Task: estimate the r2SCAN meta-GGA result for potassium tetraperoxovanadate(V) (space group I$\bar{4}$2m, No. 121).
Answer: maximum shear piezoelectric coefficient 30.1 pC/N

Task: estimate the r2SCAN meta-GGA result for Li$_4$(BH$_4$)Cl$_3$ (space group P31c, No. 159).
Answer: maximum shear piezoelectric coefficient 22.9 pC/N and largest squared coupling factor of the thickness-shear mode 8.6 %